Calculated properties

Task: estimate the PBE0 result for CaMg3AsSe2Cl (Immm, No. 71).
Answer: unit cell volume (Z = 2) 357.2 Å³

Q: What does r2SCAN+rVV10 give for TiMoS2Te2 (P-6m2, No. 187)?
A: The unit cell volume is 132.6 Å³, the number of atoms in the cell is 6 and the volume per atom is 22.10 Å³.

Q: What does DFT-HSE06 give for MgGeN2 (R3m, No. 160)?
A: The unit cell volume (hexagonal axes, 12 atoms) is 142.2 Å³ and the volume per atom is 11.85 Å³.

Task: estimate the DFT-r2SCAN result for Ti2NP (R3m).
Answer: unit cell volume (hexagonal axes) 145.6 Å³ and number of atoms in the cell 12